Cs2(O2)Br in C2/m / r2SCAN+rVV10 / calculated minimum vertical gap between the valence and conduction bands 1.02 eV